DFT results

With DFT (LDA), we obtain for LiAlC<sub>2</sub>O<sub>6</sub> (R-3) an average volume per atom of 8.3 Å³ per atom.
Calculations on NbGe<sub>2</sub>/4H-SiC(0001) with r2SCAN with HSE06 band edges (remark: this method failed its lab check) yield a Schottky barrier to the conduction band of 1.39 eV and a Schottky barrier to the valence band of 1.74 eV.
Calculations on NiIrZn<sub>2</sub> (Fm-3m) with DFT (r2SCAN) yield a bulk modulus K of 200 GPa.
With r2SCAN+U and HSE06, we obtain for MnPtSbO<sub>6</sub> (Pc) a longitudinal e<sub>max</sub> of 0.54 C/m2, a maximum longitudinal piezoelectric coefficient d<sub>33</sub>* of 3.1 pC/N, a highest piezoelectric d constant for shear deformation of 5.4 pC/N, a magnitude of the hydrostatic piezoelectric coefficient d<sub>h</sub> of 1.4 pC/N, an effective g<sub>33</sub> along the optimum direction of 29.8 mV m/N and a maximum k_t² of 0.7 %.
Calculations on a neutral Zr vacancy in CaHe2ZrF6 (Fm-3m) (40-atom cell) with r2SCAN+D3(BJ)-ATM yield a total spin moment m<sub>s</sub> of the cell of 4 μ_B.
With GLLB-SC, we obtain for AlBN<sub>2</sub> (Pm) a theoretical E<sub>gap</sub> of 3.41 eV.
Calculations on interstitial Al (Al<sub>i</sub>) in ordered Ga<sub>0.5</sub>Al<sub>1.5</sub>O<sub>3</sub> (P-1) with r2SCAN, against HSE06's band edges yield a deepest defect energy level (above the VBM or below the CBM, whichever is closer) of 1.98 eV.
With optB86b-vdW, we obtain for Ca2Ag2ZnNi7 (Pm) (remark: doubtful: it includes the strain energy of another functional's geometry) a formation energy of -0.14 eV/atom.
Calculations on In(TeO3)Br (Pnma) with r2SCAN+rVV10 yield a formation energy of -1.28 eV/atom.
Calculations on La<sub>2</sub>RuRh<sub>3</sub>P<sub>4</sub> (P-4m2) with DFT (r2SCAN) yield an abs(C<sub>Q</sub>) for Ru of 60.0 MHz and a highest NQR transition frequency for Ru of 18.0 MHz.
With MACE-MPA-0 (machine-learned potential), we obtain for V<sub>6</sub>PtCd (Pm-3) a bulk modulus K of 154 GPa.
Calculations on Ta<sub>5</sub>Mo (C2/m) with DFT (r2SCAN) yield a volume-normalised absorption cross-section of a small spherical particle in water over 400–700 nm of 14 μm²/μm³ and a volume-normalised absorption cross-section of a small spherical particle in water over 700–1350 nm of 5.3 μm²/μm³.
Calculations on MgV<sub>4</sub>O<sub>4</sub>(PO<sub>4</sub>)<sub>4</sub> (P-1) with r2SCAN+U shifted to the HSE06 gap yield a long-wavelength limit of the optical refractive index n<sub>∞</sub> of 2.13, an ion-clamped dielectric constant of 4.53, an optical constant n at 589 nm of 2.26, a static electronic birefringence of 0.241, a Δn at 589 nm of 0.286 and a direct optical absorption onset E<sub>onset</sub> at 1 μm⁻¹ of 2.60 eV.
With DFT (r2SCAN), we obtain for NaAg<sub>3</sub>TiS<sub>4</sub> (P-43m) a lowest optical phonon frequency at Γ (imaginary shown as negative) of 34.40 1/cm, an average ε<sub>∞</sub> of 5.012, an orientationally averaged refractive index in the long-wavelength limit of 2.239 and a refractive index difference n<sub>e</sub> − n<sub>o</sub> of 0.000.
With DFT (r2SCAN), we obtain for Ru<sub>2</sub>InSn (Fm-3m) a density of states at the Fermi level with spin-orbit coupling of 0.32 per eV per atom.
Calculations on C<sub>14</sub>H<sub>18</sub>Cl<sub>2</sub>N<sub>2</sub>O<sub>2</sub> (P-1) with r2SCAN+rVV10 yield a single-crystal elastic constant C44 of 17.8 GPa, a single-crystal elastic constant C55 of 5.1 GPa, a single-crystal elastic constant C66 of 9.1 GPa, a single-crystal elastic constant C14 of -0.4 GPa, a single-crystal elastic constant C15 of -2.0 GPa and a single-crystal elastic constant C16 of 2.3 GPa.
With r2SCAN+rVV10, we obtain for Zn<sub>2</sub>SiTe<sub>4</sub>(101) surface (I-4) (remark: may be polar) a surface energy σ of 0.58 J/m².
Calculations on BaCeI<sub>2</sub>Br<sub>2</sub> (C2/c) with r2SCAN+U yield a maximum integrated spin magnetization within an atomic sphere of 1.36 μ_B.
With r2SCAN+rVV10 with HSE06 band edges, we obtain for Cc Cu2SiS3(010) on F-43m BeSe(110) a VBO (film relative to the substrate) of 0.804 eV and a CBO (film relative to the substrate) of -0.0253 eV.
Calculations on NbRh (Pmma) with DFT (r2SCAN) yield a Nb 4d electron count per atom (filled states) of 4.1, a band center ε_4d − E<sub>F</sub> of occupied Nb states of -2.54 eV, a Rh 4d electron count per atom (filled states) of 8.2 and a band center ε_4d − E<sub>F</sub> of occupied Rh states of -3.09 eV.
Calculations on ZrPtPb (F-43m) with hybrid DFT (HSE06) yield a theoretical minimum direct band gap of 2.04 eV, a theoretical band gap with SOC of 0.97 eV and a theoretical smallest same-k valence-to-conduction gap with SOC of 1.97 eV.
Calculations on Mn<sub>2</sub>NiIr (I-4m2) with DFT (r2SCAN) yield an interband part of Im ε(ω) at a photon energy of 3 eV of 22 and an interband part of Im ε(ω) at a photon energy of 5 eV of 7.2.
With DFT-PBEsol, we obtain for CsMg<sub>4</sub>P<sub>3</sub> (P4/mmm) (remark: doubtful) an electron effective mass of 0.34 m₀.
With HISS, we obtain for C<sub>10</sub>F<sub>22</sub> (P-1) (remark: doubtful) a hole conductivity effective mass (directional harmonic mean) of 4.473 m₀.